r2SCAN gives Ba3ZnSb2O9 (P63/mmc) a specific heat (300 K) of 0.362 J g⁻¹ K⁻¹.